DFT results

r2SCAN meta-GGA predicts that Ba3LaRh2O9 (P-3m1, No. 164) has an electron occupation of the 4d subshell per rhodium atom of 6.8, an occupied Rh 4d band center relative to the Fermi level of -4.02 eV, an electron occupation of the 2p subshell per oxygen atom of 4.9 and an occupied O 2p band center relative to the Fermi level of -3.00 eV.
DFT (PBEsol) gives Ta3Ge5As (C2, No. 5) a Ge–neighbour distance averaged over the 10 closest atoms of 2.780 Å and an As–neighbour distance averaged over the 10 closest atoms of 2.782 Å.
r2SCAN meta-GGA gives Nb2VZn (P4/mmm, No. 123) a reflectivity for light of wavelength 450 nm of 55 %, a reflectivity for light of wavelength 550 nm of 55 %, a reflectivity for light of wavelength 633 nm of 59 % and a reflectivity for light of wavelength 650 nm of 59 %.
r²SCAN+SOC gives electrons in Ag2BeGeS4 (I-4) a Seebeck coefficient S at T = 300 K and doping concentration 1e+18 cm⁻³ of -314 μV K⁻¹, a Seebeck coefficient S at T = 300 K and doping concentration 1e+19 cm⁻³ of -139 μV K⁻¹, a Seebeck coefficient S at T = 300 K and doping concentration 1e+20 cm⁻³ of -74 μV K⁻¹ and a Seebeck coefficient S at T = 300 K and doping concentration 1e+21 cm⁻³ of -31 μV K⁻¹.
DFT (PBEsol) gives a freestanding sheet of ZrS3 (P21/m, No. 11) (number of layers: 1) a CBM depth below vacuum of 4.93 eV.
r²SCAN+rVV10 gives BaBe2SnCl8 (R-3) a calculated VBM–CBM gap of 4.15 eV.
r2SCAN meta-GGA predicts that SrHfGe2O7 (C2, No. 5) has an E_hull of 10 meV/atom, a cohesive energy of 5.94 eV atom⁻¹, a mass per unit volume of 5.73 g/cc and a ΔH_f (incl. SOC) of -2.680 eV atom⁻¹.
r2SCAN meta-GGA predicts that NaGdTiO4 (P4/nmm, No. 129) (remark: without LO-TO splitting) has a top zone-centre optical mode of 899 cm-1.